{"compound": "Cs2Y2US6", "space_group": "C2/m", "method": "r²SCAN+rVV10", "energy above hull (E_hull) [meV atom⁻¹]": 0.0, "E_coh per atom [eV per atom]": 5.24, "density [g cm⁻³]": 4.23, "spin-orbit-corrected formation energy per atom [eV per atom]": -2.083}
{"compound": "RbAg2F4", "space_group": "C2/c", "method": "r²SCAN", "energy above hull (E_hull) [meV atom⁻¹]": 45, "E_coh per atom [eV per atom]": 3.19, "density [g cm⁻³]": 5.20}
{"compound": "FrKTe2", "space_group": "P-62m", "method": "r²SCAN+rVV10", "energy above hull (E_hull) [meV atom⁻¹]": 66, "density [g cm⁻³]": 4.31, "spin-orbit-corrected formation energy per atom [eV per atom]": -0.956}
{"compound": "Cr3TeI7", "space_group": "P3m1", "method": "r²SCAN+U+rVV10", "energy above hull (E_hull) [meV atom⁻¹]": 14, "density [g cm⁻³]": 5.42, "spin-orbit-corrected formation energy per atom [eV per atom]": -0.509}